Simulation summary

With HSE12s, we obtain for Mn₃SnGe₂ (P6/mmm) (remark: doubtful: it relaxed to a cell whose proportions differ from the given one's by over 8%) a calculated E_g of 0.00 eV. Calculations on KHg₂GaSe₄ (I4̄) with M08-HX yield a calculated E_g of 2.98 eV. Calculations on C₁₂H₂₀Cl₂CuN₄O₁₂ (P1̄) with r2SCAN+rVV10 yield a calculated E_g of 1.54 eV. With HSE06 hybrid DFT, we obtain for CsNa₂Tl₃Cl₆ (C2/m) a calculated E_g of 4.15 eV. Calculations on ordered K₀.₅Na₁.₅ZnGe (Pm) with r2SCAN meta-GGA yield a calculated E_g of 0.00 eV. Calculations on LiCmTe₂ (R3̄m) with HSE06 hybrid DFT yield a calculated E_g of 1.55 eV. Calculations on Fe₃Al₂Ge₃ (P1̄) with HSE06 hybrid DFT yield a calculated E_g of 0.00 eV. With DD-PBE0, we obtain for Cs₂Na₂HgAs₂ (R3̄m) a calculated E_g of 1.60 eV.